Simulation summary

1. PtNiRh<sub>6</sub> in Cmmm, orthorhombic: HSE06 N(E) within ~0.2 eV of E<sub>F</sub> 0.677 states/eV per atom, spin polarisation in the vicinity of the Fermi level 2.56 %, largest single-site spin moment (m<sub>max</sub>) 1.433 μB
2. CoCrNb in Imma, orthorhombic: r²SCAN lowest Γ-point phonon frequency excluding acoustic modes (imaginary reported as negative) 114.8 cm⁻¹
3. InGdI<sub>6</sub> in C2, monoclinic: r2SCAN+rVV10 E<sub>exf</sub> 11.5 meV/Å^2, exfoliation energy 68 meV per atom, exfoliation energy from a more stable stacking 11.7 meV/Å^2
4. Sn<sub>12</sub>YSr<sub>3</sub> in P4/mmm, tetragonal: r²SCAN strontium 4d density of states at the Fermi energy per eV per strontium atom 0.26, yttrium 4d density of states at the Fermi energy per eV per yttrium atom 0.50, tin 5s density of states at the Fermi energy per eV per tin atom 0.049, tin 5p density of states at the Fermi energy per eV per tin atom 0.36
5. BaCoTeO6 in C2, at 600 K: r2SCAN+U lattice thermal conductivity (κ<sub>l</sub>) along [100] 3.8 W/(m K), lattice contribution to the b-axis thermal conductivity 3.2 W/(m K), c-axis lattice thermal conductivity 2.1 W/(m K)
6. Ruddlesden-Popper SnSr<sub>2</sub>O<sub>4</sub> in I4/mmm, tetragonal, lithium on the strontium site: HSE06 (remark: further charges may be stable) (+/-) CTL above the VBM 0.92 eV, (+/-) CTL below the CBM 3.59 eV
7. Cu2CdSiSeTe3 in Cm: SevenNet-l3i5 (machine-learned potential) Voigt–Reuss–Hill shear modulus 18.51 GPa, Hill Young's modulus E<sub>H</sub> 49.38 GPa, Poisson's ratio (Voigt–Reuss–Hill average) 0.334, v<sub>L</sub> (polycrystal) 3.652 km s⁻¹, aggregate shear-wave velocity V<sub>S</sub> 1.823 km s⁻¹, elastic Debye temperature θ<sub>D</sub> 202.5 K
8. elpasolite CrKCs<sub>2</sub>F<sub>6</sub>: r2SCAN+U site-averaged Cr spin moment (incl. induced contributions) 3 μB
9. MoWTaN<sub>3</sub> in R3, rhombohedral, under uniaxial strain of +1.5% in the [0001] direction: r²SCAN lattice constant a 4.951 Å, cell parameter along the c axis 17.61 Å, ρ 13.40 g cm⁻³, mean NN distance 2.193 Å, min. N–1NN distance 2.187 Å, longest N bond length in the first coordination shell 2.231 Å
10. columbite Nb<sub>2</sub>MnO<sub>6</sub>: r2SCAN+DMFT at 600 K spectral weight on magnetic ions normalised to the total at the poorer edge of the DMFT energy gap, assigned 0 if there is no gap or a broad band sets it 2 %
11. Zn<sub>11</sub>IrLa in C2/m, monoclinic: r²SCAN elastic constant C<sub>44</sub> 79.0 GPa, elastic constant C<sub>55</sub> 48.3 GPa, elastic constant C<sub>66</sub> 30.9 GPa, elastic constant C<sub>15</sub> -0.1 GPa, elastic constant C<sub>25</sub> 1.9 GPa, elastic constant C<sub>35</sub> 5.2 GPa
12. Tl<sub>2</sub>AlTiAs<sub>3</sub>O<sub>12</sub> in P2<sub>1</sub>3, cubic: HSE06 calculated lowest direct bandgap 4.38 eV
13. ZrTiTa2Mo6 in Amm2: PBEsol lowest Γ-point phonon frequency excluding acoustic modes (imaginary reported as negative) 76.40 cm⁻¹
14. ScBa<sub>2</sub>TeO<sub>6</sub> in Fm-3m, cubic: r²SCAN Te 5p orbital occupancy per atom 1.5, normalized first moment of the occupied Te 5p projected density of states about E<sub>F</sub> -7.38 eV, O 2p orbital occupancy per atom 5.0, normalized first moment of the occupied O 2p projected density of states about E<sub>F</sub> -4.42 eV
15. Ru2NiAgAl6 in Amm2: r2SCAN+rVV10 V/N 13.8 Å3/atom
16. Bi<sub>2</sub>ZnTe in R3m, rhombohedral: PET-OMAD-S+D3(BJ) (machine-learned potential) V/N 30.9 Å3/atom
17. ScY<sub>3</sub> in P-6m2, hexagonal: r²SCAN Y 4d orbital occupancy per atom 2.1, normalized first moment of the occupied Y 4d projected density of states about E<sub>F</sub> -1.02 eV, Sc 3d orbital occupancy per atom 1.7, normalized first moment of the occupied Sc 3d projected density of states about E<sub>F</sub> -0.81 eV
18. Au<sub>5</sub>Li<sub>4</sub> in I4/mmm, tetragonal: r²SCAN shortest Au–Au distance 2.73 Å, Li–Au nearest-neighbor distance 2.78 Å
19. CrSrCsCl<sub>6</sub> in P312, trigonal: r2SCAN+U+rVV10 opposite-spin valence band edge below the VBM 0.19 eV, conduction band edge splitting ΔE<sub>c</sub> between spin channels 1.35 eV
20. Au<sub>3</sub>Pd<sub>2</sub>Ti<sub>2</sub> in C2/m, monoclinic: r²SCAN Ti–Pd nearest-neighbor distance 2.69 Å, shortest Au–Au distance 2.75 Å, Ti–Au nearest-neighbor distance 2.76 Å
21. Sr7Al16GeSi16O64 in P-3, no spin: r²SCAN E<sub>f</sub> -3.19 eV per atom
22. Nb<sub>2</sub>TaO<sub>6</sub> in P4<sub>2</sub>/mnm, tetragonal: r²SCAN DOS at E<sub>F</sub> with SOC 0.24 per eV per atom, cohesive energy with SOC 6.95 eV per atom
23. Pnnm CrB4(001) on Pnma NdBO3(011): r2SCAN+rVV10 d<sub>min</sub> (film–substrate) 2.11 Å, interface dipole 1.62 eV
24. IrPt<sub>3</sub>O<sub>8</sub> in P6<sub>3</sub>mc, hexagonal: r²SCAN density-of-states mass of conduction electrons 10 m₀, effective conduction band density of states (300 K) 8.5e+20 cm⁻³, energy offset of the next same-spin conduction band 1.01 eV, valence-band hole effective mass 3.6 m₀, effective hole mass for density of states calculations 7.5 m₀, effective density of states in the valence band at 300 K 5.2e+20 cm⁻³